Computed values

IrFe3Sc2 in P63/mmc
functional: DFT-r2SCAN
maximum local magnetic moment: 2.70 Bohr magnetons
magnetic polarization J: 0.82 T
magnitude of the spin polarisation of the Fermi-level density of states: 10 %
E(lowest non-FM order) − E(FM): 52 meV per magnetic atom